Simulation summary

[DFT (PBEsol)] tetragonal PdCoW8Si2 (P422, No. 89): volume of the unit cell (12 atoms) = 174.0 Å³
[optB86b-vdW] trigonal AlInZn2S5 (P3m1, No. 156): unit cell volume (Z = 1) = 183.3 Å³, volume per atom = 20.37 Å³
[DFT (PBEsol)] orthorhombic Zn6RuFe (Cmcm, No. 63) (remark: not the ground state): unit cell volume = 416.4 Å³, number of atoms in the cell = 32, volume per atom = 13.01 Å³
[r2SCAN meta-GGA] Ba3RuPd4Au4 (P2): unit cell volume = 513.8 Å³, number of atoms in the cell = 24
[PET-OMat-S (machine-learned potential)] tetragonal RuWO4 (P-42_1m, No. 113): unit-cell volume = 135.8 Å³, number of atoms in the cell = 12
[DFT (PBEsol)] tetragonal Al2NiNb (I-4m2, No. 119): volume of the conventional unit cell = 115.3 Å³, number of atoms in the cell = 8, volume per atom = 14.41 Å³
[r2SCAN+rVV10] rhombohedral MgLi2Ge2Te2Se2 (R-3m, No. 166): cell volume (hexagonal axes) = 612.9 Å³, number of formula units Z = 3
[MACE-MPA-0 (machine-learned potential)] trigonal InZn3LaBa (P3m1, No. 156): volume of the conventional unit cell = 165.5 Å³, number of formula units Z = 1